Simulation summary

PBEsol, harmonic gives LiIrSb (P4/nmm) (element: Sb) a ratio of the lowest phonon gap's upper edge to its lower (1 if there is no gap) by PBEsol of 1.13, a zero-point energy by PBEsol of 36.6 meV per atom, a vibrational entropy at 298 K by PBEsol of 96.6 J/(mol K), a mean frequency of Sb's vibrations by PBEsol of 138 cm⁻¹, a mean force constant of Sb by PBEsol of 160 N/m and a root-mean-square displacement of Sb along one axis at 0 K by PBEsol of 0.0362 Å. PBEsol, harmonic predicts that KBBF (KBe2(BO3)F2) has a ratio of the lowest phonon gap's upper edge to its lower (1 if there is no gap) by PBEsol of 1.04, a zero-point energy by PBEsol of 95.6 meV per atom and a vibrational entropy at 298 K by PBEsol of 158.4 J/(mol K). PBEsol, harmonic predicts that BaMg2As2 (I4/mmm) (element: Ba) has a ratio of the lowest phonon gap's upper edge to its lower (1 if there is no gap) by PBEsol of 1.15, a zero-point energy by PBEsol of 30.3 meV per atom, a vibrational entropy at 298 K by PBEsol of 181.5 J/(mol K), a mean frequency of Ba's vibrations by PBEsol of 61 cm⁻¹, a mean force constant of Ba by PBEsol of 34 N/m and a root-mean-square displacement of Ba along one axis at 0 K by PBEsol of 0.0468 Å. PBEsol, harmonic predicts that PbMgO3 (R3c) (element: Pb) has a ratio of the lowest phonon gap's upper edge to its lower (1 if there is no gap) by PBEsol of 1.36, a zero-point energy by PBEsol of 61.0 meV per atom, a vibrational entropy at 298 K by PBEsol of 100.0 J/(mol K), a mean frequency of Pb's vibrations by PBEsol of 129 cm⁻¹, a mean force constant of Pb by PBEsol of 299 N/m and a root-mean-square displacement of Pb along one axis at 0 K by PBEsol of 0.0283 Å. PBEsol, harmonic gives Li3Sc3Ge2As (P-62m) (element: As) a ratio of the lowest phonon gap's upper edge to its lower (1 if there is no gap) by PBEsol of 1.44, a zero-point energy by PBEsol of 44.5 meV per atom, a vibrational entropy at 298 K by PBEsol of 239.4 J/(mol K), a mean frequency of As's vibrations by PBEsol of 124 cm⁻¹, a mean force constant of As by PBEsol of 87 N/m and a root-mean-square displacement of As along one axis at 0 K by PBEsol of 0.0472 Å. PBEsol, harmonic predicts that V3Os (Fm-3m) has a ratio of the lowest phonon gap's upper edge to its lower (1 if there is no gap) by PBEsol of 1.24, a zero-point energy by PBEsol of 44.2 meV per atom, a vibrational entropy at 298 K by PBEsol of 97.6 J/(mol K) and a harmonic heat capacity at 298 K by PBEsol of 88.8 J/(mol K). PBEsol, harmonic gives LiZr2N3 (C2/m) a ratio of the lowest phonon gap's upper edge to its lower (1 if there is no gap) by PBEsol of 1, a zero-point energy by PBEsol of 65.5 meV per atom and a vibrational entropy at 298 K by PBEsol of 108.6 J/(mol K). PBEsol, harmonic gives TiMoB4 (P6/mmm) a ratio of the lowest phonon gap's upper edge to its lower (1 if there is no gap) by PBEsol of 1.21, a zero-point energy by PBEsol of 93.9 meV per atom, a vibrational entropy at 298 K by PBEsol of 72.0 J/(mol K) and a harmonic heat capacity at 298 K by PBEsol of 93.6 J/(mol K). PBEsol, harmonic predicts that KNaMg2F6 (R3) has a ratio of the lowest phonon gap's upper edge to its lower (1 if there is no gap) by PBEsol of 1, a zero-point energy by PBEsol of 47.4 meV per atom, a vibrational entropy at 298 K by PBEsol of 258 J/(mol K) and a harmonic heat capacity at 298 K by PBEsol of 215 J/(mol K). PBEsol, harmonic gives Cs2CeBr6 (Fm-3m) (element: Cs) a ratio of the lowest phonon gap's upper edge to its lower (1 if there is no gap) by PBEsol of 1.2, a zero-point energy by PBEsol of 14.3 meV per atom, a vibrational entropy at 298 K by PBEsol of 506.7 J/(mol K), a harmonic heat capacity at 298 K by PBEsol of 220.5 J/(mol K), a mean frequency of Cs's vibrations by PBEsol of 38 cm⁻¹ and a root-mean-square displacement of Cs along one axis at 298 K by PBEsol of 0.229 Å. PBEsol, harmonic predicts that YAgS2 (R3m) (element: Ag) has a ratio of the lowest phonon gap's upper edge to its lower (1 if there is no gap) by PBEsol of 1.1, a zero-point energy by PBEsol of 31.0 meV per atom, a vibrational entropy at 298 K by PBEsol of 151.2 J/(mol K), a harmonic heat capacity at 298 K by PBEsol of 93.2 J/(mol K) and a mean frequency of Ag's vibrations by PBEsol of 61 cm⁻¹. PBEsol, harmonic gives KTlBr2 (P4/mmm) (element: Tl) a ratio of the lowest phonon gap's upper edge to its lower (1 if there is no gap) by PBEsol of 1, a zero-point energy by PBEsol of 12.8 meV per atom, a vibrational entropy at 298 K by PBEsol of 221.2 J/(mol K), a harmonic heat capacity at 298 K by PBEsol of 98.8 J/(mol K), a mean frequency of Tl's vibrations by PBEsol of 37 cm⁻¹ and a root-mean-square displacement of Tl along one axis at 298 K by PBEsol of 0.208 Å. PBEsol, harmonic gives K4MgSb2 (R-3m) (element: K) a ratio of the lowest phonon gap's upper edge to its lower (1 if there is no gap) by PBEsol of 1.05, a zero-point energy by PBEsol of 18.4 meV per atom, a vibrational entropy at 298 K by PBEsol of 335.3 J/(mol K), a harmonic heat capacity at 298 K by PBEsol of 170.1 J/(mol K), a mean frequency of K's vibrations by PBEsol of 89 cm⁻¹ and a root-mean-square displacement of K along one axis at 298 K by PBEsol of 0.209 Å. PBEsol, harmonic predicts that Ta2Sn (Pnma) (element: Sn) has a ratio of the lowest phonon gap's upper edge to its lower (1 if there is no gap) by PBEsol of 1, a zero-point energy by PBEsol of 25.5 meV per atom, a vibrational entropy at 298 K by PBEsol of 111.3 J/(mol K), a mean frequency of Sn's vibrations by PBEsol of 157 cm⁻¹, a mean force constant of Sn by PBEsol of 184 N/m and a root-mean-square displacement of Sn along one axis at 0 K by PBEsol of 0.0321 Å. PBEsol, harmonic gives LiBaPO4 (P31c) a ratio of the lowest phonon gap's upper edge to its lower (1 if there is no gap) by PBEsol of 1.36, a zero-point energy by PBEsol of 80.0 meV per atom, a vibrational entropy at 298 K by PBEsol of 144.2 J/(mol K) and a harmonic heat capacity at 298 K by PBEsol of 121.8 J/(mol K). PBEsol, harmonic gives Y2ZrO5 (P21/m) a ratio of the lowest phonon gap's upper edge to its lower (1 if there is no gap) by PBEsol of 1, a zero-point energy by PBEsol of 61.8 meV per atom, a vibrational entropy at 298 K by PBEsol of 161.6 J/(mol K) and a harmonic heat capacity at 298 K by PBEsol of 157.6 J/(mol K). PBEsol, harmonic gives CaGa (Cmcm) a ratio of the lowest phonon gap's upper edge to its lower (1 if there is no gap) by PBEsol of 1, a zero-point energy by PBEsol of 24.8 meV per atom and a vibrational entropy at 298 K by PBEsol of 77.6 J/(mol K). PBEsol, harmonic gives Ra2SnO4 (I4/mmm) a ratio of the lowest phonon gap's upper edge to its lower (1 if there is no gap) by PBEsol of 1.06, a zero-point energy by PBEsol of 45.4 meV per atom, a vibrational entropy at 298 K by PBEsol of 203.0 J/(mol K) and a harmonic heat capacity at 298 K by PBEsol of 151.2 J/(mol K). PBEsol, harmonic gives NaInTe2 (I4/mcm) (element: Na) a ratio of the lowest phonon gap's upper edge to its lower (1 if there is no gap) by PBEsol of 1, a zero-point energy by PBEsol of 17.4 meV per atom, a vibrational entropy at 298 K by PBEsol of 194.4 J/(mol K), a harmonic heat capacity at 298 K by PBEsol of 97.6 J/(mol K), a mean frequency of Na's vibrations by PBEsol of 89 cm⁻¹ and a root-mean-square displacement of Na along one axis at 298 K by PBEsol of 0.243 Å. PBEsol, harmonic gives half-Heusler TiIrSb (element: Sb) a ratio of the lowest phonon gap's upper edge to its lower (1 if there is no gap) by PBEsol of 1.1, a zero-point energy by PBEsol of 33.6 meV per atom, a vibrational entropy at 298 K by PBEsol of 94.5 J/(mol K), a mean frequency of Sb's vibrations by PBEsol of 165 cm⁻¹, a mean force constant of Sb by PBEsol of 216 N/m and a root-mean-square displacement of Sb along one axis at 0 K by PBEsol of 0.0314 Å. PBEsol, harmonic gives V5OsSi2 (P-4m2) a ratio of the lowest phonon gap's upper edge to its lower (1 if there is no gap) by PBEsol of 1, a zero-point energy by PBEsol of 49.6 meV per atom, a vibrational entropy at 298 K by PBEsol of 175.2 J/(mol K) and a harmonic heat capacity at 298 K by PBEsol of 172.8 J/(mol K). PBEsol, harmonic predicts that SrIr2Ge2 (I4/mmm) (element: Ge) has a ratio of the lowest phonon gap's upper edge to its lower (1 if there is no gap) by PBEsol of 1.49, a zero-point energy by PBEsol of 29.3 meV per atom, a vibrational entropy at 298 K by PBEsol of 175.0 J/(mol K), a harmonic heat capacity at 298 K by PBEsol of 118.0 J/(mol K), a mean frequency of Ge's vibrations by PBEsol of 205 cm⁻¹ and a root-mean-square displacement of Ge along one axis at 298 K by PBEsol of 0.071 Å. PBEsol, harmonic predicts that BaCa2Bi2 (P-3m1) (element: Ca) has a ratio of the lowest phonon gap's upper edge to its lower (1 if there is no gap) by PBEsol of 1.29, a zero-point energy by PBEsol of 18.7 meV per atom, a vibrational entropy at 298 K by PBEsol of 235.0 J/(mol K), a mean frequency of Ca's vibrations by PBEsol of 152 cm⁻¹, a mean force constant of Ca by PBEsol of 58 N/m and a root-mean-square displacement of Ca along one axis at 0 K by PBEsol of 0.0568 Å. PBEsol, harmonic gives GaZr2GeTe2 (P-4m2) a ratio of the lowest phonon gap's upper edge to its lower (1 if there is no gap) by PBEsol of 1.04, a zero-point energy by PBEsol of 28.3 meV per atom and a vibrational entropy at 298 K by PBEsol of 207.6 J/(mol K).